Calculations on Ba3ScPu2O9 (P3m1) with r²SCAN+U yield a unit-cell volume (Z = 1) of 238.4 Å³ and a volume per atom of 15.89 Å³.

Calculations on cupric oxide (P63mc) with PET-OMat-S (machine-learned potential) yield a conventional cell volume (Z = 2) of 46.14 Å³.

Calculations on CdBiSeS (R3m) with PBEsol yield a unit cell volume (hexagonal axes, 12 atoms) of 289.3 Å³.

Calculations on beta-copper aluminum oxide with OFR2 yield a unit cell volume of 174.7 Å³ and a number of formula units Z of 4.

With LDA, we obtain for Ti2CoIrGe2 (Pmc21) a conventional cell volume of 167.7 Å³, a number of formula units Z of 2 and a volume per atom of 13.97 Å³.

With PBE, we obtain for Nb3TaC3Si (P3m1) a cell volume V (Z = 2) of 201.4 Å³.

With PBE+D3(BJ), we obtain for In4Se3S (P3m1) a unit cell volume of 225.9 Å³, a number of atoms in the cell of 8 and a volume per atom of 28.23 Å³.

Calculations on bismuth sulfobromide (P3m1) with BLYP+D3 yield a unit cell volume of 93.36 Å³ and a number of atoms in the cell of 3.

With r²SCAN+rVV10, we obtain for WAsO4 (P1) a unit cell volume of 1081 Å³ and a number of formula units Z of 12.

With r²SCAN+rVV10, we obtain for 1T-tantalum disulfide a volume of the conventional unit cell (3 atoms) of 58.44 Å³.

Calculations on Ba4ZrAgO8 (Cmmm) with SevenNet-0 (machine-learned potential) yield a volume of the unit cell (28 atoms) of 488.3 Å³ and a volume per atom of 17.44 Å³.

With r²SCAN+U, we obtain for BaMnSbF (P4/nmm) a volume of the conventional unit cell (8 atoms) of 201.5 Å³.

Calculations on V3MoO8 (Immm) with PET-OMat-S (machine-learned potential) (remark: doubtful: it relaxed to a cell whose proportions differ from the given one's by over 8%) yield a cell volume of 256.3 Å³ and a number of formula units Z of 2.

With r2SCAN, we obtain for V3Ir5 (Amm2) a volume of the conventional unit cell (Z = 2) of 219.5 Å³.

With PET-OMat-S (machine-learned potential), we obtain for MnRu3Ir2 (P2/m) a cell volume (Z = 1) of 82.10 Å³.

With PBEsol, we obtain for K2PdTe2 (Cmc21) a volume of the unit cell (20 atoms) of 654.4 Å³ and a volume per atom of 32.72 Å³.

With PET-OMAD-S (machine-learned potential), we obtain for Cd2HgSTe2 (Imm2) a unit cell volume of 372.0 Å³ and a number of atoms in the cell of 12.

Calculations on Pt (Fm-3m) with LAK yield a volume of the unit cell (4 atoms) of 64.19 Å³ and a volume per atom of 16.05 Å³.

With SCAN+rVV10, we obtain for TaNb3Mo4 (Pmmm) a volume of the conventional unit cell of 131.6 Å³ and a number of formula units Z of 1.

Calculations on Ti2AlN (R-3m) with r²SCAN+rVV10 yield a cell volume V (hexagonal axes) of 157.3 Å³ and a number of atoms in the cell of 12.

With SevenNet-0 (machine-learned potential), we obtain for TiTaMo2Ge2 (P4mm) a unit cell volume (Z = 1) of 98.81 Å³.

With PBEsol, we obtain for HfTiPd4O12 (C2/m) a unit cell volume of 382.9 Å³ and a number of atoms in the cell of 36.

With HSE06+D3, we obtain for RuIn3 (P42/mnm) a unit cell volume of 341.9 Å³ and a number of formula units Z of 4.

With r²SCAN+U, we obtain for SrLaFeGeO6 (Cm) a volume of the unit cell (20 atoms) of 232.8 Å³.